DFT (r2SCAN) gives Zn2RhLa2 [C2/m] a bulk modulus of 57 GPa. r2SCAN+rVV10 gives TiAg3S4 [P-43m] a bulk modulus of 28 GPa. DFT (r2SCAN) predicts that Au2CuPS4 [P1] has a bulk modulus of 31 GPa. DFT (r2SCAN) predicts that ZnCu5Pd6 [Cmmm] has a bulk modulus of 172 GPa. DFT (r2SCAN) predicts that cadmium orthotellurate (Cd3TeO6) [R-3] has a bulk modulus of 126 GPa. DFT (r2SCAN) gives Pt2Ta [Fd-3m] (remark: doubtful) a bulk modulus of 277 GPa. DFT-PBEsol gives Ni5AlAs [P4/mmm] a bulk modulus of 193 GPa. DFT (r2SCAN) gives Sc5SbSe5 [C2/m] a bulk modulus of 69 GPa. DFT (r2SCAN) predicts that Sc6BiTe3 [P21/m] has a bulk modulus of 61 GPa. MACE-MPA-0 (machine-learned potential) gives W3V2C5 [Amm2] a bulk modulus of 408 GPa. DFT (r2SCAN) predicts that Mn5Pd4Ga3 [P4/mmm] has a bulk modulus of 122 GPa. DFT (r2SCAN) gives Co5Mn2SiB2 [P4/mbm] a bulk modulus of 235 GPa. r2SCAN+rVV10 gives La6Sb2PSe3 [C2/m] a bulk modulus of 68 GPa.